Computed values

When F on O's site in As2O5 (space group P41212) (site 4a at 0.44 0.44 0, in equilibrium with the phases into which the crystal would decompose) is calculated with r2SCAN with HSE06 band edges (remark: further charges may be stable), the energy of formation for net charge +1 with the electron chemical potential at the VBM is -2.01 eV and the energy of formation for net charge -1 with the electron chemical potential at the VBM is 4.86 eV.
When a silver vacancy in AgZnInSe₃ (space group Cm, no. 8) (optimal growth conditions for forming the defect) is calculated with r2SCAN+rVV10 with HSE06 band edges (remark: further charges may be stable), the energy of formation for net charge +1 with the electron chemical potential at the VBM is 1.31 eV and the energy of formation for net charge -1 with the electron chemical potential at the VBM is 0.78 eV.
When lanthanum at the calcium position in two-layer pseudowollastonite (CaSiO₃) (8f position, fractional coordinates 0.09, 0.24, 0.5, synthesis conditions most favouring the defect) is calculated with r2SCAN with HSE06 band edges (remark: further charges may be stable), the energy of formation for net charge +1 with the electron chemical potential at the VBM is -4.09 eV and the energy of formation for net charge -1 with the electron chemical potential at the VBM is 7.82 eV.
When interstitial O in PdSeO3 (space group P21/m) (in equilibrium with the phases into which the crystal would decompose) is calculated with r2SCAN+rVV10 with HSE06 band edges (remark: further charges may be stable), the energy of formation for net charge 0 with the electron chemical potential at the VBM is 2.66 eV, the energy of formation for net charge -1 with the electron chemical potential at the VBM is 3.68 eV and the energy of formation for net charge -2 with the electron chemical potential at the VBM is 5.42 eV.
When a rhodium-on-strontium antisite defect in Sr₂RhTaO₆ (space group I4/m, no. 87) (optimal growth conditions for forming the defect) is calculated with r2SCAN with HSE06 band edges, the energy of formation for net charge +1 with the electron chemical potential at the VBM is 1.36 eV, the energy of formation for net charge 0 with the electron chemical potential at the VBM is 2.41 eV, the energy of formation for net charge -1 with the electron chemical potential at the VBM is 4.69 eV, the energy of formation for net charge -2 with the electron chemical potential at the VBM is 7.34 eV and the energy of formation for net charge -3 with the electron chemical potential at the VBM is 10.56 eV.
When fluorine at the oxygen position in orthorhombic Zr₂WO₄(PO₄)₂ (position 8d, fractional coordinates 0.03, 0.17, 0.42, growth limit with the lowest E_form for this defect) is calculated with r2SCAN with HSE06 band edges (remark: further charges may be stable), the energy of formation for net charge +1 with the electron chemical potential at the VBM is -2.15 eV, the energy of formation for net charge 0 with the electron chemical potential at the VBM is 1.73 eV and the energy of formation for net charge -1 with the electron chemical potential at the VBM is 6.61 eV.
When lithium at the calcium position in Ca₂Sb₂S₅ (space group P2₁/c, no. 14) (Wyckoff site 4e at 0.11, 0.22, 0.31, growth conditions giving the lowest defect formation energy) is calculated with r2SCAN+rVV10 with HSE06 band edges, the energy of formation for net charge +1 with the electron chemical potential at the VBM is 1.04 eV, the energy of formation for net charge 0 with the electron chemical potential at the VBM is 0.93 eV and the energy of formation for net charge -1 with the electron chemical potential at the VBM is 0.96 eV.
When lithium at the calcium position in C₁₂H₁₆CaK₂N₁₂O₁₆ (space group C2/m, no. 12) (host decomposition products as atomic reservoirs) is calculated with r2SCAN+rVV10 with HSE06 band edges (remark: further charges may be stable), the energy of formation for net charge 0 with the electron chemical potential at the VBM is 1.62 eV and the energy of formation for net charge -1 with the electron chemical potential at the VBM is 3.87 eV.
When nitrogen at the sulfur position in CdAlSbS (space group R3m, no. 160) (optimal growth conditions for forming the defect) is calculated with r2SCAN+rVV10 with HSE06 band edges, the energy of formation for net charge 0 with the electron chemical potential at the VBM is 3.55 eV and the energy of formation for net charge -1 with the electron chemical potential at the VBM is 3.60 eV.
When an oxygen vacancy in Mg₂(SeO₃)F₂ (space group Pnma, no. 62) (4c site (0.16, 0.25, 0.1), most favorable growth conditions for this defect) is calculated with r2SCAN with HSE06 band edges (remark: further charges may be stable), the energy of formation for net charge +2 with the electron chemical potential at the VBM is -2.26 eV, the energy of formation for net charge +1 with the electron chemical potential at the VBM is -0.43 eV and the energy of formation for net charge 0 with the electron chemical potential at the VBM is 2.17 eV.
We ran r2SCAN with HSE06 band edges on a fluorine vacancy in cubic KSbF₆ (optimal growth conditions for forming the defect) (remark: By its imaginary polar vibration the perfect crystal would distort at 0 K, and these numbers are for the undistorted form) and found that its energy of formation for net charge +1 with the electron chemical potential at the VBM is -3.29 eV, its energy of formation for net charge 0 with the electron chemical potential at the VBM is 1.28 eV and its energy of formation for net charge -1 with the electron chemical potential at the VBM is 6.88 eV.
When fluorine at the oxygen position in PdSeO₄ (space group C2/c, no. 15) (at (0.18, 0.08, 0.78), Wyckoff 8f, μ_i from equilibrium with the crystal's decomposition phases) is calculated with r2SCAN with HSE06 band edges (remark: further charges may be stable), the energy of formation for net charge 0 with the electron chemical potential at the VBM is 0.92 eV and the energy of formation for net charge -1 with the electron chemical potential at the VBM is 2.45 eV.
We ran r2SCAN with HSE06 band edges on a phosphorus vacancy in In₂O(PO₄) (space group P1̄, no. 2) (optimal growth conditions for forming the defect) and found that its energy of formation for net charge +2 with the electron chemical potential at the VBM is 5.84 eV, its energy of formation for net charge +1 with the electron chemical potential at the VBM is 6.10 eV, its energy of formation for net charge 0 with the electron chemical potential at the VBM is 7.23 eV, its energy of formation for net charge -2 with the electron chemical potential at the VBM is 12.07 eV and its energy of formation for net charge -3 with the electron chemical potential at the VBM is 13.80 eV.
We ran r2SCAN+rVV10 with HSE06 band edges on a tin vacancy in Sr₃SnAs₄ (space group Pnma, no. 62) (optimal growth conditions for forming the defect) (remark: further charges may be stable) and found that its energy of formation for net charge +2 with the electron chemical potential at the VBM is 0.34 eV, its energy of formation for net charge +1 with the electron chemical potential at the VBM is 0.71 eV, its energy of formation for net charge 0 with the electron chemical potential at the VBM is 0.44 eV and its energy of formation for net charge -2 with the electron chemical potential at the VBM is 2.04 eV.
When interstitial hydrogen in HfS₂ (space group R3̄m, no. 166) (optimal growth conditions for forming the defect) is calculated with r2SCAN+rVV10 with HSE06 band edges (remark: further charges may be stable), the energy of formation for net charge +1 with the electron chemical potential at the VBM is -0.08 eV and the energy of formation for net charge -1 with the electron chemical potential at the VBM is 3.50 eV.
When a gold interstitial in Au₂(SeO₃)₂(SeO₄) (space group Cmc2₁, no. 36) (host decomposition products as atomic reservoirs) is calculated with r2SCAN+rVV10 with HSE06 band edges (remark: further charges may be stable), the energy of formation for net charge +3 with the electron chemical potential at the VBM is -1.03 eV, the energy of formation for net charge +2 with the electron chemical potential at the VBM is -1.12 eV and the energy of formation for net charge +1 with the electron chemical potential at the VBM is -0.51 eV.